Computed values

Crystal; Space group; Method; Result
WAs; P63mc; DFT-PBEsol; "volume of the unit cell 67.50 Å³; number of atoms in the cell 4"
InMg2N; Cmcm; DFT-PBE; "volume of the conventional unit cell (Z = 4) 278.4 Å³; volume per atom 17.40 Å³"